Computed values

## CuPdF4 (P21/c)
r²SCAN shifted to the HSE06 gap results
onset of direct absorption at 1 per μm: 2.82 eV
theoretical onset above band gap: 0.09 eV
onset of direct absorption at 10 per μm: 2.91 eV
direct absorption at 589 nm: 0.00 per μm
efficiency of an ideal solar cell 0.5 μm thick by direct absorption: 6.4 %

## LaZnFeSnO₆ (Pc, #7)
r²SCAN+U shifted to the HSE06 gap results
onset of direct absorption at 1 per μm: 3.97 eV
theoretical onset above band gap: 0.04 eV
onset of direct absorption at 10 per μm: 4.30 eV
direct absorption at 589 nm: 0.00 per μm
efficiency of an ideal solar cell 0.5 μm thick by direct absorption: 0.0 %

## AgVP2O7 (P21/c)
r²SCAN+U shifted to the HSE06 gap results
onset of direct absorption at 1 per μm: 3.29 eV
theoretical onset above band gap: 0.07 eV
onset of direct absorption at 10 per μm: 5.61 eV
direct absorption at 589 nm: 0.00 per μm
efficiency of an ideal solar cell 0.5 μm thick by direct absorption: 1.9 %

## TiAsO₄ (Cm, #8)
r²SCAN+U shifted to the HSE06 gap results
onset of direct absorption at 1 per μm: 4.19 eV
theoretical onset above band gap: 0.08 eV
onset of direct absorption at 10 per μm: 4.35 eV
direct absorption at 589 nm: 0.00 per μm
efficiency of an ideal solar cell 0.5 μm thick by direct absorption: 0.0 %